Calculated properties

We ran DFT-r2SCAN on Rh5SnP [P4/mmm] and found that its states at the Fermi level per eV per atom of its element (Rh 4d) is 0.86, its states at the Fermi level per eV per atom of its element (Sn 5s) is 0.054, its states at the Fermi level per eV per atom of its element (Sn 5p) is 0.15 and its states at the Fermi level per eV per atom of its element (P 3p) is 0.24.

We ran r2SCAN+rVV10 on K3Mn2S4 [C2/c] and found that its states at the Fermi level per eV per atom of its element (Mn 3d) is 0.28 and its states at the Fermi level per eV per atom of its element (S 3p) is 0.24.

We ran DFT-r2SCAN on Mg6Ni7Al16 [Fm-3m] and found that its states at the Fermi level per eV per atom of its element (Ni 3d) is 0.19 and its states at the Fermi level per eV per atom of its element (Al 3p) is 0.24.

When LiCeGe2 [Pnma] is calculated with DFT-r2SCAN, the states at the Fermi level per eV per atom of its element (Ce 5d) is 0.39, the states at the Fermi level per eV per atom of its element (Ce 4f) is 0.31, the states at the Fermi level per eV per atom of its element (Ge 4s) is 0.014 and the states at the Fermi level per eV per atom of its element (Ge 4p) is 0.14.